When Hg4Se3S (P-43m) is calculated with r2SCAN+rVV10, the formation enthalpy is -0.22 eV/atom.
When AcFeSbO6 (P-31c) is calculated with r2SCAN+U, the CBM effective mass is 1.20 m_e.
We ran HSE06 hybrid DFT on PuS2Cl2 (C2/m) and found that its theoretical minimum vertical gap between the valence and conduction bands is 1.37 eV.
We ran r2SCAN meta-GGA on Ta2CrFe (Fm-3m) (+1% biaxial strain in the (001) plane) (remark: without LO-TO splitting) and found that its ω_max(Γ) is 303 1/cm.